Computed values

- PbAlZn4Y4 (#83): PET-MAD-S 1.6 (machine-learned potential) unit-cell volume 222.5 Å³, number of formula units Z 1
- NbInO3 (#160): PET-OMat-S (machine-learned potential) conventional cell volume (hexagonal axes, Z = 3) 214.9 Å³
- SiZrO4 (R-3m): DFT-PBEsol volume of the conventional unit cell (hexagonal axes, 18 atoms) 167.9 Å³
- SnPbBr2I2 (#6): rev-vdW-DF2 unit cell volume (30 atoms) 1147 Å³
- Nb2SrBa3O9 (#164): SG4 cell volume (Z = 1) 233.1 Å³
- CuAgLaCa (#216): vdW-DF-C09 volume of the conventional unit cell (Z = 4) 370.5 Å³
- fcc gold: PET-OMAD-S (machine-learned potential) conventional cell volume (4 atoms) 67.75 Å³
- In3V3N8 (Pm): DFT-PBEsol unit cell volume (14 atoms) 205.6 Å³
- PtNiV6 (#200): DFT-r2SCAN unit cell volume 104.8 Å³, number of atoms in the cell 8, volume per atom 13.10 Å³
- Au8V12Nb4C11 (#156): DFT-r2SCAN unit cell volume 432.2 Å³, number of atoms in the cell 35
- TiNbC2 (P4/mmm): DFT (LDA) cell volume V (4 atoms) 41.43 Å³, volume per atom 10.36 Å³
- Sn2SSe3 (#156): SevenNet-l3i5+D3(BJ) (machine-learned potential) unit cell volume (6 atoms) 151.9 Å³
- MnFePt2 (I-4m2): DFT-PBE unit cell volume (Z = 2) 114.3 Å³
- LiNbO2 (lithium niobite) (#160): DFT-PBEsol cell volume (hexagonal axes, 12 atoms) 114.2 Å³
- Pt3Co (#221): HSEsol cell volume (Z = 1) 57.00 Å³
- SrBa (#221): DFT-PBEsol volume of the unit cell 110.0 Å³, number of formula units Z 1
- K2Sb3S6 (#12): r²SCAN+rVV10 volume of the unit cell 594.9 Å³, number of atoms in the cell 22, volume per atom 27.04 Å³
- Al4MoTi (#38): PET-OMAD-S (machine-learned potential) volume of the conventional unit cell 183.1 Å³, number of atoms in the cell 12
- PbGeSiO6 (P2): DFT-r2SCAN cell volume (Z = 1) 157.9 Å³
- NiTaSi (#216): DFT-HSE06 conventional cell volume 177.5 Å³, number of formula units Z 4
- KTlAu2Te2 (C2/m): DFT-PBEsol unit cell volume (12 atoms) 355.6 Å³
- Zn3P2 (zinc phosphide) (#224): DFT-PBEsol unit cell volume (Z = 2) 177.4 Å³
- KHSe (#107): rev-vdW-DF2 conventional cell volume (6 atoms) 164.9 Å³, volume per atom 27.48 Å³
- BaLaCuS3 (Pnma): DFT-r2SCAN unit cell volume (Z = 4) 570.7 Å³, volume per atom 23.78 Å³